Calculations on GeSi3 in P3m1 with PBE yield a unit cell volume of 169.0 Å³, a number of atoms in the cell of 8 and a volume per atom of 21.13 Å³.
With optB86b-vdW, we obtain for IrSc$_3$ in Cmcm a volume of the unit cell (Z = 4) of 332.6 Å³.
Calculations on inverse spinel dicadmium stannate in Imma with PBE yield a unit cell volume (Z = 4) of 410.7 Å³ and a volume per atom of 14.67 Å³.
With Stillinger-Weber (force field), we obtain for Zn$_2$Cd$_3$Te$_5$ in I$\bar{4}$m2 a volume of the unit cell of 632.3 Å³, a number of formula units Z of 2 and a volume per atom of 31.61 Å³.
Calculations on Ni$_2$CoHf$_3$Si$_3$ in P3m1 with r²SCAN yield a cell volume (Z = 1) of 145.1 Å³.
Calculations on SrCuBr4 in I4/mcm with r²SCAN yield a unit cell volume of 714.1 Å³ and a number of atoms in the cell of 24.
With EAM (force field), we obtain for MoWAl in Imm2 a volume of the unit cell (Z = 2) of 104.4 Å³.
With LDA, we obtain for MoOS in P4/nmm a unit-cell volume (Z = 2) of 78.92 Å³.
Calculations on In$_4$Ni$_2$LuY in Amm2 with MACE-MPA-0 (machine-learned potential) yield a unit cell volume (16 atoms) of 328.4 Å³ and a volume per atom of 20.53 Å³.
Calculations on SnTiHf$_2$Te$_6$S$_2$ in P2/m with r2SCAN+rVV10 yield a unit cell volume of 350.6 Å³ and a number of formula units Z of 1.
Calculations on hexagonal trisodium bismuthide in P6$_3$/mmc with PBEsol+D4 yield a unit cell volume of 241.0 Å³ and a number of formula units Z of 2.
Calculations on WNbS$_4$ in P$\bar{6}$m2 with rVV10 yield a cell volume of 115.8 Å³, a number of formula units Z of 1 and a volume per atom of 19.30 Å³.
With r²SCAN, we obtain for In$_4$Cd$_3$ZnLa$_4$Mg$_4$ in P$\bar{4}$3m a cell volume of 411.5 Å³ and a number of formula units Z of 1.
With r2SCAN0+SOC, we obtain for BaPtWO6 in P312 a unit cell volume of 136.0 Å³ and a number of formula units Z of 1.
Calculations on ZrBaN$_2$ in P4/nmm with PBEsol yield a unit cell volume of 142.5 Å³, a number of atoms in the cell of 8 and a volume per atom of 17.81 Å³.
Calculations on Sn$_4$Pd$_2$Pr in Cmcm with r2SCAN+rVV10 yield a unit-cell volume of 633.1 Å³, a number of atoms in the cell of 28 and a volume per atom of 22.61 Å³.
Calculations on TaNbO5 in Pmm2 with MACE-MPA-0+D3(BJ) (machine-learned potential) yield a unit cell volume (Z = 2) of 199.5 Å³ and a volume per atom of 14.25 Å³.
Calculations on NiGe (nickel monogermanide) in P2$_1$3 with PBEsol yield a cell volume of 101.0 Å³ and a number of formula units Z of 4.
Calculations on Al$_3$GdLa$_2$Te$_6$ in P1 with r²SCAN yield a volume of the conventional unit cell (Z = 1) of 347.3 Å³.
With PBEsol, we obtain for Ga$_2$InN$_3$ in Cmc2$_1$ a unit cell volume of 301.9 Å³, a number of atoms in the cell of 24 and a volume per atom of 12.58 Å³.
Calculations on NbSi in Cmmm with PET-OMat-S (machine-learned potential) yield a unit cell volume (4 atoms) of 64.09 Å³.
With r²SCAN, we obtain for TiCuLa$_2$S$_6$ in Fm$\bar{3}$m a unit cell volume of 820.1 Å³ and a number of formula units Z of 4.
With r²SCAN, we obtain for Al$_{10}$InBa$_{10}$Sb in Pmm2 a conventional cell volume (22 atoms) of 717.9 Å³ and a volume per atom of 32.63 Å³.
With PBEsol, we obtain for Pt$_2$GeSi in Pmn2$_1$ a unit cell volume of 124.5 Å³, a number of formula units Z of 2 and a volume per atom of 15.56 Å³.